DFT results

Q: What does r²SCAN+rVV10 shifted to the HSE06 gap give for indium(III) selenide [No. 164]?
A: The calculated blueshift of the absorption onset from the bandgap is 0.57 eV, the direct absorption onset at α = 10 μm⁻¹ is 2.56 eV, the absorption coefficient at 589 nm from direct transitions is 4.2 per μm and the photovoltaic efficiency limit of a 0.5 μm film from direct optical transitions is 12.1 %.

Task: estimate the SevenNet-l3i5 (machine-learned potential) result for BaIrRhSi$_{2}$ [No. 119].
Answer: compression modulus 73 GPa